Calculated properties

compound & space group & method & cell volume (18 atoms) [Å³] & volume per atom [Å³] \\
\hline
cesium nickel rhodium chloride CsNiRhCl6 & No. 162 & PBEsol & 506.7 & 28.15 \\